First-principles data

L21 LuCu₂In | GGA-PBEsol | cell volume: 268.8 Å³ | number of formula units Z: 4 | volume per atom: 16.80 Å³
TiRh2Al5 in P2/m | LDA | cell volume: 113.9 Å³ | number of formula units Z: 1
VRhIrZn in F4̄3m, #216 | r²SCAN | cell volume (Z = 4): 216.3 Å³
PtBiH in P6̄m2, #187 | r2SCAN+rVV10 | cell volume (Z = 1): 46.65 Å³ | volume per atom: 15.55 Å³